Simulation summary

Q: What does r2SCAN give for the lead gadolinium aluminum oxide Pb2GdAl3O8 (Pn-3m)?
A: The modulus of rigidity is 50.8 GPa, the tensile modulus is 132 GPa, the Poisson's ratio is 0.30, the mass per unit volume is 6.08 g cm⁻³, the bulk modulus of elasticity is 108 GPa and the universal anisotropy index A^U is 0.63.

Q: What does r2SCAN give for Ti2TaAl5 (I4/mmm)?
A: The modulus of rigidity is 83.0 GPa, the tensile modulus is 205 GPa, the Poisson's ratio is 0.24, the mass per unit volume is 5.40 g cm⁻³, the bulk modulus of elasticity is 131 GPa and the universal anisotropy index A^U is 0.64.

Task: estimate the r2SCAN result for AuScO3 (Cmmm).
Answer: modulus of rigidity 56.4 GPa, tensile modulus 151 GPa, Poisson's ratio 0.34, mass per unit volume 7.49 g cm⁻³, bulk modulus of elasticity 154 GPa and universal anisotropy index A^U 2.4

Task: estimate the r2SCAN+rVV10 result for the strontium zinc antimonide SrZn3Sb3 (R-3).
Answer: modulus of rigidity 13.9 GPa, tensile modulus 37.0 GPa, Poisson's ratio 0.34, mass per unit volume 5.60 g cm⁻³, bulk modulus of elasticity 37.0 GPa and universal anisotropy index A^U 1.4

Task: estimate the r2SCAN result for the neodymium nickel germanide NdNi2Ge2 (I4/mmm).
Answer: modulus of rigidity 54.6 GPa, tensile modulus 143 GPa, Poisson's ratio 0.31, mass per unit volume 8.11 g cm⁻³, bulk modulus of elasticity 122 GPa and universal anisotropy index A^U 0.22

Q: What does r2SCAN give for HfMoGa intermetallic (Imma)?
A: The modulus of rigidity is 86.7 GPa, the tensile modulus is 222 GPa, the Poisson's ratio is 0.28, the mass per unit volume is 11.1 g cm⁻³, the bulk modulus of elasticity is 170 GPa and the universal anisotropy index A^U is 0.19.

Q: What does r2SCAN+rVV10 give for C3H4KN7O (P2_1)?
A: The modulus of rigidity is 11.5 GPa, the tensile modulus is 29.7 GPa, the Poisson's ratio is 0.29, the mass per unit volume is 1.90 g cm⁻³, the bulk modulus of elasticity is 19.1 GPa and the universal anisotropy index A^U is 4.1.

Q: What does r2SCAN give for the yttrium aluminum nitride YAlN2 (Pna2_1)?
A: The modulus of rigidity is 57 GPa and the tensile modulus is 153 GPa.

Q: What does r2SCAN+rVV10 give for W3SbSe5 (Cm)?
A: The modulus of rigidity is 30 GPa and the tensile modulus is 77 GPa.

Task: estimate the r2SCAN result for LiSm2OsO6 (P21/c).
Answer: modulus of rigidity 64 GPa and tensile modulus 165 GPa

Task: estimate the r2SCAN+U result for the barium vanadium oxide Ba3VO5 (I4/mcm).
Answer: modulus of rigidity 35 GPa and tensile modulus 92 GPa

Q: What does r2SCAN give for the platinum aluminum germanide PtAl6Ge2 (P-62m)?
A: The modulus of rigidity is 31.5 GPa, the tensile modulus is 85.1 GPa, the Poisson's ratio is 0.35, the mass per unit volume is 5.53 g cm⁻³, the bulk modulus of elasticity is 92.7 GPa and the universal anisotropy index A^U is 0.43.

Q: What does r2SCAN+rVV10 give for Ba3CrS5 (P63/mcm)?
A: The modulus of rigidity is 28.2 GPa, the tensile modulus is 71.0 GPa, the Poisson's ratio is 0.26, the mass per unit volume is 4.72 g cm⁻³, the bulk modulus of elasticity is 49.2 GPa and the universal anisotropy index A^U is 0.06.

Task: estimate the r2SCAN result for La2Pd4GaAl intermetallic (P-3m1).
Answer: modulus of rigidity 31.8 GPa, tensile modulus 85.5 GPa, Poisson's ratio 0.34, mass per unit volume 8.02 g cm⁻³, bulk modulus of elasticity 88.9 GPa and universal anisotropy index A^U 0.25

Q: What does r2SCAN give for Mg3Rh2Ga4 intermetallic (C2/m)?
A: The modulus of rigidity is 44.0 GPa, the tensile modulus is 115 GPa, the Poisson's ratio is 0.31, the mass per unit volume is 6.28 g cm⁻³, the bulk modulus of elasticity is 99.1 GPa and the universal anisotropy index A^U is 1.6.

Task: estimate the r2SCAN+rVV10 result for BiNiO2F (Cc).
Answer: modulus of rigidity 43 GPa and tensile modulus 112 GPa